DFT results

Within DFT (r2SCAN), CaRhSb (Pnma) is found to have a plasma frequency of 3.58 eV, a root mean square (RMS) electron velocity on the Fermi surface of 4.36 ×10⁵ m/s, a ρ_0λ product of 18.2 ×10⁻¹⁶ Ω m², a plasma frequency along the direction where it is lowest of 2.84 eV, a Drude plasma energy (maximum over directions) of 4.24 eV and a product of bulk resistivity and mean free path (ρ_0λ) along the optimal axis of 13.4 ×10⁻¹⁶ Ω m². YFe2GeSi (I4mm) was studied in DFT (r2SCAN), where its plasma frequency equals 3.89 eV, its root mean square (RMS) electron velocity on the Fermi surface equals 5.91 ×10⁵ m/s, its ρ_0λ product equals 21.7 ×10⁻¹⁶ Ω m², its plasma frequency along the direction where it is lowest equals 3.52 eV, its Drude plasma energy (maximum over directions) equals 4.53 eV and its product of bulk resistivity and mean free path (ρ_0λ) along the optimal axis equals 19.0 ×10⁻¹⁶ Ω m². Within DFT (r2SCAN), BaSn4Bi (Immm) is found to have a plasma frequency of 6.03 eV, a root mean square (RMS) electron velocity on the Fermi surface of 9.64 ×10⁵ m/s, a ρ_0λ product of 14.2 ×10⁻¹⁶ Ω m², a plasma frequency along the direction where it is lowest of 3.71 eV, a Drude plasma energy (maximum over directions) of 7.59 eV and a product of bulk resistivity and mean free path (ρ_0λ) along the optimal axis of 9.22 ×10⁻¹⁶ Ω m². Within DFT (r2SCAN), LaFeRhP2 (I-4m2) is found to have a plasma frequency of 2.46 eV, a root mean square (RMS) electron velocity on the Fermi surface of 2.36 ×10⁵ m/s, a ρ_0λ product of 20.2 ×10⁻¹⁶ Ω m², a plasma frequency along the direction where it is lowest of 2.20 eV, a Drude plasma energy (maximum over directions) of 2.58 eV and a product of bulk resistivity and mean free path (ρ_0λ) along the optimal axis of 18.4 ×10⁻¹⁶ Ω m². Within DFT (r2SCAN), Ba5Ca (Cmmm) is found to have a plasma frequency of 1.84 eV, a root mean square (RMS) electron velocity on the Fermi surface of 3.00 ×10⁵ m/s, a ρ_0λ product of 45.6 ×10⁻¹⁶ Ω m², a plasma frequency along the direction where it is lowest of 1.36 eV, a Drude plasma energy (maximum over directions) of 2.07 eV and a product of bulk resistivity and mean free path (ρ_0λ) along the optimal axis of 36.9 ×10⁻¹⁶ Ω m². Ba2BiAs2 (Cmmm) was studied in r²SCAN+rVV10, where its plasma frequency equals 3.22 eV, its root mean square (RMS) electron velocity on the Fermi surface equals 6.02 ×10⁵ m/s, its ρ_0λ product equals 31.3 ×10⁻¹⁶ Ω m², its plasma frequency along the direction where it is lowest equals 2.76 eV, its Drude plasma energy (maximum over directions) equals 3.88 eV and its product of bulk resistivity and mean free path (ρ_0λ) along the optimal axis equals 24.8 ×10⁻¹⁶ Ω m². Within DFT (r2SCAN), WNi9Ge2 (P4/mmm) is found to have a plasma frequency of 2.66 eV, a root mean square (RMS) electron velocity on the Fermi surface of 1.94 ×10⁵ m/s, a ρ_0λ product of 15.1 ×10⁻¹⁶ Ω m², a plasma frequency along the direction where it is lowest of 1.71 eV, a Drude plasma energy (maximum over directions) of 3.03 eV and a product of bulk resistivity and mean free path (ρ_0λ) along the optimal axis of 11.9 ×10⁻¹⁶ Ω m². Sc2Zr4In3N3 (C2/c) was studied in DFT (r2SCAN), where its plasma frequency equals 3.09 eV, its root mean square (RMS) electron velocity on the Fermi surface equals 5.10 ×10⁵ m/s, its ρ_0λ product equals 27.4 ×10⁻¹⁶ Ω m², its plasma frequency along the direction where it is lowest equals 1.88 eV, its Drude plasma energy (maximum over directions) equals 3.57 eV and its product of bulk resistivity and mean free path (ρ_0λ) along the optimal axis equals 20.8 ×10⁻¹⁶ Ω m². Within DFT (r2SCAN), CaMgNiGe2 (I-4m2) is found to have a plasma frequency of 4.08 eV, a root mean square (RMS) electron velocity on the Fermi surface of 5.69 ×10⁵ m/s, a ρ_0λ product of 17.5 ×10⁻¹⁶ Ω m², a plasma frequency along the direction where it is lowest of 3.75 eV, a Drude plasma energy (maximum over directions) of 4.24 eV and a product of bulk resistivity and mean free path (ρ_0λ) along the optimal axis of 16.5 ×10⁻¹⁶ Ω m². Zr3Zn4Al2 (C2/m) was studied in DFT (r2SCAN), where its plasma frequency equals 3.55 eV, its root mean square (RMS) electron velocity on the Fermi surface equals 4.43 ×10⁵ m/s, its ρ_0λ product equals 18.4 ×10⁻¹⁶ Ω m², its plasma frequency along the direction where it is lowest equals 2.78 eV, its Drude plasma energy (maximum over directions) equals 4.62 eV and its product of bulk resistivity and mean free path (ρ_0λ) along the optimal axis equals 12.3 ×10⁻¹⁶ Ω m². Within DFT (r2SCAN), ScCo2BC (Cmcm) is found to have a plasma frequency of 3.37 eV, a root mean square (RMS) electron velocity on the Fermi surface of 2.82 ×10⁵ m/s, a ρ_0λ product of 13.3 ×10⁻¹⁶ Ω m², a plasma frequency along the direction where it is lowest of 3.02 eV, a Drude plasma energy (maximum over directions) of 3.58 eV and a product of bulk resistivity and mean free path (ρ_0λ) along the optimal axis of 11.5 ×10⁻¹⁶ Ω m². Pd2AlSn (P4/mmm) was studied in DFT (r2SCAN), where its plasma frequency equals 6.28 eV, its root mean square (RMS) electron velocity on the Fermi surface equals 10.0 ×10⁵ m/s, its ρ_0λ product equals 12.9 ×10⁻¹⁶ Ω m², its plasma frequency along the direction where it is lowest equals 4.86 eV, its Drude plasma energy (maximum over directions) equals 6.89 eV and its product of bulk resistivity and mean free path (ρ_0λ) along the optimal axis equals 10.8 ×10⁻¹⁶ Ω m². Within DFT (r2SCAN), Ba4SrPt (Cmcm) is found to have a plasma frequency of 1.79 eV, a root mean square (RMS) electron velocity on the Fermi surface of 3.11 ×10⁵ m/s, a ρ_0λ product of 50.1 ×10⁻¹⁶ Ω m², a plasma frequency along the direction where it is lowest of 1.17 eV, a Drude plasma energy (maximum over directions) of 2.09 eV and a product of bulk resistivity and mean free path (ρ_0λ) along the optimal axis of 39.0 ×10⁻¹⁶ Ω m². CaMgPt2Si2 (P-3m1) was studied in DFT (r2SCAN), where its plasma frequency equals 6.00 eV, its root mean square (RMS) electron velocity on the Fermi surface equals 8.45 ×10⁵ m/s, its ρ_0λ product equals 12.5 ×10⁻¹⁶ Ω m², its plasma frequency along the direction where it is lowest equals 2.73 eV, its Drude plasma energy (maximum over directions) equals 7.09 eV and its product of bulk resistivity and mean free path (ρ_0λ) along the optimal axis equals 9.22 ×10⁻¹⁶ Ω m². InGa2Te4 (P-42m) was studied in r²SCAN+rVV10, where its plasma frequency equals 3.17 eV, its root mean square (RMS) electron velocity on the Fermi surface equals 5.85 ×10⁵ m/s, its ρ_0λ product equals 29.8 ×10⁻¹⁶ Ω m², its plasma frequency along the direction where it is lowest equals 2.25 eV, its Drude plasma energy (maximum over directions) equals 3.55 eV and its product of bulk resistivity and mean free path (ρ_0λ) along the optimal axis equals 24.7 ×10⁻¹⁶ Ω m². La2In2Sn (Cmcm) was studied in DFT (r2SCAN), where its plasma frequency equals 2.49 eV, its root mean square (RMS) electron velocity on the Fermi surface equals 3.87 ×10⁵ m/s, its ρ_0λ product equals 32.7 ×10⁻¹⁶ Ω m², its plasma frequency along the direction where it is lowest equals 1.49 eV, its Drude plasma energy (maximum over directions) equals 3.26 eV and its product of bulk resistivity and mean free path (ρ_0λ) along the optimal axis equals 19.0 ×10⁻¹⁶ Ω m². Within DFT (r2SCAN), Zr5Ge2Te2 (Cmce) is found to have a plasma frequency of 1.52 eV, a root mean square (RMS) electron velocity on the Fermi surface of 2.34 ×10⁵ m/s, a ρ_0λ product of 55.8 ×10⁻¹⁶ Ω m², a plasma frequency along the direction where it is lowest of 1.29 eV, a Drude plasma energy (maximum over directions) of 1.70 eV and a product of bulk resistivity and mean free path (ρ_0λ) along the optimal axis of 47.6 ×10⁻¹⁶ Ω m². Pr2BiO2 (I4/mmm) was studied in DFT (r2SCAN), where its plasma frequency equals 4.29 eV, its root mean square (RMS) electron velocity on the Fermi surface equals 10.8 ×10⁵ m/s, its ρ_0λ product equals 28.8 ×10⁻¹⁶ Ω m², its plasma frequency along the direction where it is lowest equals 0.22 eV, its Drude plasma energy (maximum over directions) equals 5.25 eV and its product of bulk resistivity and mean free path (ρ_0λ) along the optimal axis equals 19.2 ×10⁻¹⁶ Ω m². BaLa2Co3O9 (P-3) was studied in r²SCAN+U, where its plasma frequency equals 2.60 eV, its root mean square (RMS) electron velocity on the Fermi surface equals 6.61 ×10⁵ m/s, its ρ_0λ product equals 51.6 ×10⁻¹⁶ Ω m², its plasma frequency along the direction where it is lowest equals 2.44 eV, its Drude plasma energy (maximum over directions) equals 2.68 eV and its product of bulk resistivity and mean free path (ρ_0λ) along the optimal axis equals 48.1 ×10⁻¹⁶ Ω m². Within DFT (r2SCAN), Ag3Al7 (P-1) is found to have a plasma frequency of 8.08 eV, a root mean square (RMS) electron velocity on the Fermi surface of 11.6 ×10⁵ m/s, a ρ_0λ product of 9.26 ×10⁻¹⁶ Ω m², a plasma frequency along the direction where it is lowest of 7.13 eV, a Drude plasma energy (maximum over directions) of 8.66 eV and a product of bulk resistivity and mean free path (ρ_0λ) along the optimal axis of 8.22 ×10⁻¹⁶ Ω m². Within DFT (r2SCAN), Ba2SrCaNi (P4/mmm) is found to have a plasma frequency of 2.56 eV, a root mean square (RMS) electron velocity on the Fermi surface of 4.22 ×10⁵ m/s, a ρ_0λ product of 33.1 ×10⁻¹⁶ Ω m², a plasma frequency along the direction where it is lowest of 2.51 eV, a Drude plasma energy (maximum over directions) of 2.67 eV and a product of bulk resistivity and mean free path (ρ_0λ) along the optimal axis of 29.3 ×10⁻¹⁶ Ω m². Within DFT (r2SCAN), Zr3CoIr2Ga2Al (Amm2) is found to have a plasma frequency of 2.31 eV, a root mean square (RMS) electron velocity on the Fermi surface of 2.61 ×10⁵ m/s, a ρ_0λ product of 27.5 ×10⁻¹⁶ Ω m², a plasma frequency along the direction where it is lowest of 1.70 eV, a Drude plasma energy (maximum over directions) of 3.20 eV and a product of bulk resistivity and mean free path (ρ_0λ) along the optimal axis of 16.0 ×10⁻¹⁶ Ω m². Within DFT (r2SCAN), ZrNiAl2 (R-3m) is found to have a plasma frequency of 3.18 eV, a root mean square (RMS) electron velocity on the Fermi surface of 3.63 ×10⁵ m/s, a ρ_0λ product of 19.6 ×10⁻¹⁶ Ω m², a plasma frequency along the direction where it is lowest of 3.11 eV, a Drude plasma energy (maximum over directions) of 3.31 eV and a product of bulk resistivity and mean free path (ρ_0λ) along the optimal axis of 18.0 ×10⁻¹⁶ Ω m². Within DFT (r2SCAN), NbMn4Zn (F-43m) is found to have a plasma frequency of 2.40 eV, a root mean square (RMS) electron velocity on the Fermi surface of 2.42 ×10⁵ m/s and a ρ_0λ product of 21.8 ×10⁻¹⁶ Ω m².